Computed values

Ba3Ti2GeO9 (space group Cm)
functional: DD-RSH-CAM with spin-orbit coupling
calculated excess of the smallest direct bandgap over the fundamental bandgap at the DD-RSH-CAM level: 0.11 eV

NaMgP (space group #129)
functional: DD-RSH-CAM
calculated excess of the smallest direct bandgap over the fundamental bandgap at the DD-RSH-CAM level: 0.00 eV

RbHgGeF6 (space group #2)
functional: DD-RSH-CAM with spin-orbit coupling
calculated excess of the smallest direct bandgap over the fundamental bandgap at the DD-RSH-CAM level: 0.04 eV

TlInCl2 (space group #38)
functional: DD-RSH-CAM with spin-orbit coupling
calculated excess of the smallest direct bandgap over the fundamental bandgap at the DD-RSH-CAM level: 0.16 eV

NaAlSiS4 (space group #82)
functional: DD-RSH-CAM
calculated excess of the smallest direct bandgap over the fundamental bandgap at the DD-RSH-CAM level: 0.02 eV

Na2Mg(CO3)2 (space group R-3)
functional: DD-RSH-CAM
calculated excess of the smallest direct bandgap over the fundamental bandgap at the DD-RSH-CAM level: 0.10 eV

Mg9Se8I2 (space group #164)
functional: DD-RSH-CAM with spin-orbit coupling
calculated excess of the smallest direct bandgap over the fundamental bandgap at the DD-RSH-CAM level: 0.03 eV

LuSeBr (space group #59)
functional: DD-RSH-CAM with spin-orbit coupling
calculated excess of the smallest direct bandgap over the fundamental bandgap at the DD-RSH-CAM level: 0.00 eV

PbICl3 (space group #12)
functional: DD-RSH-CAM with spin-orbit coupling
calculated excess of the smallest direct bandgap over the fundamental bandgap at the DD-RSH-CAM level: 0.02 eV

Pb2SnF6 (space group #39)
functional: DD-RSH-CAM with spin-orbit coupling
calculated excess of the smallest direct bandgap over the fundamental bandgap at the DD-RSH-CAM level: 0.19 eV

ordered Ga2Ge0.5Si0.5Te (space group #82)
functional: DD-RSH-CAM with spin-orbit coupling
calculated excess of the smallest direct bandgap over the fundamental bandgap at the DD-RSH-CAM level: 0.13 eV

CsNaCdSe2 (space group #119)
functional: DD-RSH-CAM with spin-orbit coupling
calculated excess of the smallest direct bandgap over the fundamental bandgap at the DD-RSH-CAM level: 0.00 eV

MgHfF6 (space group #225)
functional: DD-RSH-CAM with spin-orbit coupling
calculated excess of the smallest direct bandgap over the fundamental bandgap at the DD-RSH-CAM level: 0.00 eV

ordered K0.5Na0.5Cl (space group #141)
functional: DD-RSH-CAM
calculated excess of the smallest direct bandgap over the fundamental bandgap at the DD-RSH-CAM level: 0.00 eV

ordered ZnTe0.75S0.25 (space group #121)
functional: DD-RSH-CAM with spin-orbit coupling
calculated excess of the smallest direct bandgap over the fundamental bandgap at the DD-RSH-CAM level: 0.00 eV

Ba2ZnSe3 (space group #62)
functional: DD-RSH-CAM with spin-orbit coupling
calculated excess of the smallest direct bandgap over the fundamental bandgap at the DD-RSH-CAM level: 0.00 eV